{"formula": "monoclinic AlPt₂Pd₆", "sg": "C2/m, no. 12", "xc": "r2SCAN", "calculated band gap with SOC [eV]": 0.00}
{"formula": "orthorhombic WMg₃N₄", "sg": "Pmn2₁, no. 31", "case": "600 K", "xc": "r2SCAN", "κL along a in a single 100 nm grain [W/m-K]": 9.3, "lattice thermal conductivity along the b axis within a single 100 nm grain [W/m-K]": 6.8, "κL along c in a single 100 nm grain [W/m-K]": 11}
{"formula": "hexagonal Sn₃RhRu₂Sc₃", "sg": "P-62m, no. 189", "xc": "r2SCAN", "unscreened Drude plasma energy [eV]": 3.21, "minimum principal-axis bare plasma energy ħω_p,min [eV]": 2.78, "lowest plasmon frequency [eV]": 15.98, "solar absorptance of an opaque sample [%]": 50, "T_vis of a 10 nm film [%]": 24, "spectral width of the hyperbolic regime [eV]": 0.00}
{"formula": "tetragonal Al₆IrSr", "sg": "P4/mmm, no. 123", "xc": "r2SCAN", "volume-normalized absorption cross section of a small nanosphere in water (400–700 nm) [μm²/μm³]": 19, "volume-normalized absorption cross section of a small nanosphere in water (700–1350 nm) [μm²/μm³]": 6.0}
{"formula": "TiIr", "sg": "P4/mmm", "case": "(100) surface, ending in half a plane of Ir over Ti", "xc": "r2SCAN", "mean in-plane tensile surface stress [N/m]": 3.0}
{"formula": "tetragonal In₂Y₅As", "sg": "I4/mcm, no. 140", "xc": "r2SCAN", "plasma frequency [eV]": 1.77, "rms electron group velocity at EF [×10⁵ m/s]": 2.34, "product of resistivity and mean free path [×10⁻¹⁶ Ω m²]": 40.3, "minimum plasma frequency [eV]": 1.74, "largest intraband plasma frequency [eV]": 1.78, "product of resistivity and electron mean free path along the most favourable axis [×10⁻¹⁶ Ω m²]": 39.6}
{"formula": "Cs3RbOI2", "sg": "Immm", "case": "+2% biaxial strain in the (001) plane", "xc": "LDA", "volume [Å³/atom]": 42.0}
{"formula": "orthorhombic SnZrO₄", "sg": "Cmmm, no. 65", "case": "under 2 GPa", "xc": "HSE06", "minimum optical phonon frequency ω_min at the Γ point (imaginary modes negative) [cm^-1]": 126.0}
{"formula": "rhombohedral GaZn₂Ag", "sg": "R3m, no. 160", "xc": "PET-MAD-S 1.6 (machine-learned potential)", "minimum optical phonon frequency ω_min at the Γ point (imaginary modes negative) [cm^-1]": 55.89}
{"formula": "monoclinic YNa₂SbSe₄", "sg": "P2/m, no. 10", "xc": "MACE-MPA-0+D3(BJ) (machine-learned potential)", "formation energy per atom [eV per atom]": -1.25}
{"formula": "CsRe3O6F10", "sg": "P-1", "xc": "r2SCAN", "energy above hull (E_hull) [meV/atom]": 0.0, "energy of cohesion [eV per atom]": 4.75, "calculated density [g/cm³]": 4.83, "DFT+SOC formation energy [eV per atom]": -2.280}
{"formula": "tetragonal BeMgSi₂P₄", "sg": "I-4, no. 82", "xc": "r2SCAN", "K/μ": 1.71, "compressional wave velocity [km s⁻¹]": 8.15, "vt [km s⁻¹]": 4.68, "average sound speed v_avg [km s⁻¹]": 5.19, "θD [K]": 582, "minimum lattice thermal conductivity κ_min [W/m-K]": 1.4}
{"formula": "Zn2FeV3O8", "sg": "R-3m", "xc": "r2SCAN+U and HSE06", "electronic dielectric constant": 4.76, "lattice contribution to the static dielectric constant": 7.91, "index of refraction (n)": 2.18, "Δn": 0.010, "sub-bandgap reflectance": 0.138, "clamped-ion polarisability [Å³ per formula unit]": 19.8}
{"formula": "CdSnSbP", "sg": "Cc", "case": "(11-1) surface, ending in half a plane of Sb over Cd, from the bulk band edges", "xc": "HSE06", "conduction band minimum below the vacuum level [eV]": 4.47}
{"formula": "α-MnAs", "sg": "P63/mmc", "xc": "optB88-vdW", "formation energy per atom [eV per atom]": -0.23, "measured": "formation enthalpy -0.295 eV/atom (hexagonal, 298 K)"}
{"formula": "AgAlSi2As4", "sg": "I-4", "case": "temperature: 600, bands: hse06, carriers: electrons, doping: 19", "xc": "perturbation theory (r2SCAN)", "ε_inf specified in the AMSET settings": 12.1}
{"formula": "Hf5AuSb3", "sg": "P63/mcm", "xc": "r2SCAN", "occupation n_5p per Sb atom": 3.5, "barycentre of the filled part of the Sb 5p band referenced to the Fermi energy [eV]": -4.06}
{"formula": "trigonal Ga₂Cu₂MgY", "sg": "P-3m1, no. 164", "xc": "r2SCAN", "density of states at the Fermi level [per eV per atom]": 0.46}
{"formula": "monoclinic ZrInAuTe₃", "sg": "P2₁/m, no. 11", "xc": "r2SCAN+rVV10", "compression modulus [GPa]": 35}
{"formula": "tetragonal Rh₂Ca₅Sb", "sg": "I4/mcm, no. 140", "xc": "r2SCAN", "average Ca Bader charge [e]": 1.27, "average Rh Bader charge [e]": -2.06, "average Sb Bader charge [e]": -2.22}
{"formula": "(0001) rhombohedral TbRbS₂ surface", "sg": "R-3m, no. 166", "case": "top layer half a layer of Rb, then S, from the bulk band edges", "xc": "r2SCAN+rVV10", "remark": "4f levels left out", "conduction band minimum below the vacuum level [eV]": -0.70}
{"formula": "rhombohedral Si₂GeSn", "sg": "R3m, no. 160", "case": "under 8 GPa", "xc": "PET-OMAD-S (machine-learned potential)", "volume [Å³/atom]": 21.7}
{"formula": "rhombohedral MnMo₃Zr₂", "sg": "R-3m, no. 166", "xc": "r2SCAN", "average Bader volume of Zr [Å³]": 15.1, "average Bader volume of Mo [Å³]": 20.2, "average Bader volume of Mn [Å³]": 15.5}
{"formula": "cubic indium oxide", "case": "C_O-C_O associate", "xc": "PBE0", "remark": "a level of C_O–C_O may be missing", "binding energy Eb ((C_O-C_O)•••• formed from C_O•• + C_O••, energy released on pairing) [eV]": 3.09}
{"formula": "2H-NbSe2", "sg": "P63/mmc", "case": "+1.5% uniaxial strain along [1-100]", "xc": "r2SCAN+SOC", "calculated bandgap [eV]": 0.00, "measured": "unstrained NbSe2 (P63/mmc): band gap 0 eV (a metal, no gap)"}
{"formula": "rhombohedral Al₃In₄Sb₃As₄", "sg": "R3m, no. 160", "case": "in the In₄Ga₃Sb₃As₄ lattice", "xc": "PET-OMat-S (machine-learned potential)", "minimum optical phonon frequency ω_min at the Γ point (imaginary modes negative) [cm^-1]": 24.02}
{"formula": "orthorhombic Pt₂MoW", "sg": "Pmm2, no. 25", "xc": "EAM (force field)", "minimum optical phonon frequency ω_min at the Γ point (imaginary modes negative) [cm^-1]": 10.13}
{"formula": "orthorhombic PtK₂As₂", "sg": "Cmcm, no. 63", "xc": "r2SCANh", "calculated Eg^dir [eV]": 1.07, "calculated band gap with SOC [eV]": 1.06, "calculated density [g/cm³]": 4.99, "energy relative to the most stable decomposition products [meV/atom]": -13}
{"formula": "(0001) hexagonal RuV₃Zr₂ surface", "sg": "P6₃/mmc, no. 194", "case": "top layer half a layer of Ru, then Zr", "xc": "r2SCAN", "mean in-plane tensile surface stress [N/m]": 2.7}
{"formula": "monoclinic FeGa₂P₃O₁₂", "sg": "C2, no. 5", "xc": "r2SCAN+U", "upper limit of the phonon spectrum [cm^-1]": 1187, "highest long-wavelength LO phonon frequency ωLO [cm^-1]": 1185, "mean phonon frequency [cm^-1]": 499, "ΘD from the first moment of the phonon DOS [K]": 956, "largest phonon band gap [cm^-1]": 324, "ZPVE [meV/atom]": 92.7}
{"formula": "tetragonal TaHf₄ScGe₄", "sg": "P4/m, no. 83", "xc": "r2SCAN", "remark": "metallic, and in good metals electrons carry most of the heat", "K/μ": 1.59, "compressional wave velocity [km s⁻¹]": 4.86, "vt [km s⁻¹]": 2.84, "average sound speed v_avg [km s⁻¹]": 3.15, "θD [K]": 355, "minimum lattice thermal conductivity κ_min [W/m-K]": 0.84}
{"formula": "Ag2ScAlTe4", "sg": "I-4", "xc": "HSE06", "electronic dielectric constant": 7.03, "index of refraction (n)": 2.65, "Δn": 0.002, "sub-bandgap reflectance": 0.205, "clamped-ion polarisability [Å³ per formula unit]": 40.6}